Simulation summary

Compound & Symmetry & System & Method & Computed energy gap [eV] & experiment \\
\hline
Mn2MgN2 & P42/nmc & - & HSE06 & 1.78 & - \\
Na3TeF & Pm-3m & +3.6% strain along [111], no Poisson relaxation & HSE06 & 3.01 & - \\
Cd5MgS6 & Cm & - & WC & 1.46 & - \\
La3ZnInS7 & P63 & - & HSE06 & 3.33 & - \\
Sn2TeSe6 & C2/m & - & HSE06 & 0.59 & - \\
MnBaC & P4/nmm & - & HSE06 & 0.00 & - \\
HgMn4SeTe4 & I-4 & using the Cd4HgSeTe4 cell parameters & WC & 0.37 & - \\
NiLaAs2(100) & P4/nmm & 5.9-Å-thick slab & HSE12 & 0.00 & - \\
FrGdZnTe3 & Cmcm & - & HSE06 & 2.11 & - \\
hexagonal WC & - & (11-20) biaxial strain, ε = +1.5% & HSE06 & 0.00 & unstrained WC (P-6m2): band gap 0 eV (a metal, no gap) \\
IrPtTiMg & F-43m & - & HSE12s & 0.00 & - \\
CmPt2 & Fd-3m & [111] axis strained uniaxially by +1% & HSE06 & 0.00 & - \\
AmRaO3 & R-3c & - & HSE06 & 2.47 & - \\
VRbCl3 & P63/mmc & - & GW (G0W0 from r²SCAN) & 4.61 & - \\
RbICl & P-1 & - & r²SCAN+D3(BJ) & 2.20 & - \\
Ni(NH2SO3)2·4H2O & P-1 & - & HSE06 & 5.90 & - \\